Task: estimate the GGA-PBE result for CuRbSe3Zr (No. 63).
Answer: unit cell volume 627.6 Å³ and number of atoms in the cell 24

Q: What does PBE+D3(BJ) give for AsP3 (No. 8)?
A: The conventional cell volume is 149.7 Å³ and the number of atoms in the cell is 8.

Q: What does rVV10 give for Ga2S5 (No. 12)?
A: The unit-cell volume (14 atoms) is 307.8 Å³ and the volume per atom is 21.98 Å³.

Task: estimate the r²SCAN result for Cl2Cu2O (No. 70).
Answer: cell volume 706.0 Å³ and number of atoms in the cell 40

Q: What does LDA give for Br4Hf (No. 215)?
A: The unit-cell volume is 164.7 Å³ and the number of atoms in the cell is 5.

Task: estimate the GGA-PBEsol result for zinc-blende CdS (F-43m).
Answer: conventional cell volume 198.4 Å³ and number of atoms in the cell 8

Task: estimate the r²SCAN+rVV10 result for K6S9Ti2 (No. 1).
Answer: volume of the conventional unit cell (17 atoms) 457.5 Å³

Task: estimate the GGA-PBE result for Cd5Pb3Te8 (No. 8).
Answer: unit cell volume 1197 Å³ and number of atoms in the cell 32

Q: What does r²SCAN+rVV10 give for BrCNO (No. 8)?
A: The unit-cell volume (8 atoms) is 145.4 Å³ and the volume per atom is 18.17 Å³.

Q: What does r²SCAN+D4 give for CuPt2Se6 (No. 162)?
A: The volume of the conventional unit cell (9 atoms) is 178.7 Å³.

Task: estimate the PET-OMAD-S (machine-learned potential) result for HfSi2Zr (No. 47).
Answer: volume of the conventional unit cell (4 atoms) 69.28 Å³

Task: estimate the r²SCAN+rVV10 result for In9NaNi2 (No. 191).
Answer: unit cell volume 276.1 Å³, number of formula units Z 1 and volume per atom 23.01 Å³

Task: estimate the r²SCAN result for MoTi7 (No. 123).
Answer: cell volume V 135.0 Å³, number of atoms in the cell 8 and volume per atom 16.88 Å³

Q: What does r²SCAN give for Ni5Rh2Zn (No. 69)?
A: The unit-cell volume is 377.0 Å³ and the number of formula units Z is 4.

Task: estimate the r²SCAN result for Cd3HgS3Se (No. 38).
Answer: volume of the conventional unit cell 423.4 Å³, number of atoms in the cell 16 and volume per atom 26.46 Å³

Task: estimate the r²SCAN result for Mg2P2Zn (No. 156).
Answer: cell volume (Z = 1) 91.45 Å³

Task: estimate the PET-OMat-S (machine-learned potential) result for Co2Cr2NiPt3 (No. 69).
Answer: unit-cell volume 420.7 Å³ and number of formula units Z 4

Q: What does GGA-PBEsol give for BeK4Sb2 (No. 166)?
A: The conventional cell volume (hexagonal axes, Z = 3) is 829.3 Å³.

Q: What does r²SCAN give for PdPt2Ta (No. 11)?
A: The volume of the conventional unit cell is 246.9 Å³, the number of formula units Z is 4 and the volume per atom is 15.43 Å³.

Q: What does HSE06+D3 give for PTc (No. 216)?
A: The unit cell volume (8 atoms) is 134.4 Å³.

Task: estimate the GGA-PBEsol result for Au2Na (No. 227).
Answer: unit cell volume 474.1 Å³, number of atoms in the cell 24 and volume per atom 19.75 Å³

Task: estimate the r²SCAN result for La7S (No. 63).
Answer: volume of the unit cell 1117 Å³ and number of atoms in the cell 32

Task: estimate the PBE+U result for F6Mn2Ni2O (No. 227).
Answer: volume of the unit cell 1045 Å³ and number of formula units Z 8

Task: estimate the r²SCAN result for Rb2Mg2H4ClF (I4/mmm).
Answer: unit-cell volume (Z = 2) 322.0 Å³ and volume per atom 16.10 Å³